According to DFT-r2SCAN, Na5TaO5 in C2/c has an elastic constant (C11) of 130 GPa, an elastic constant (C12) of 44.4 GPa, an elastic constant (C13) of 26.1 GPa, an elastic constant (C22) of 78.3 GPa, an elastic constant (C23) of 53.5 GPa and an elastic constant (C33) of 103 GPa.

According to DFT-r2SCAN, LaZnAl11O19 in P6_3mc, #186 has an energy above hull of 0.0 meV/atom, a cohesive energy of 6.36 eV/atom and a density of 4.48 g/cm³.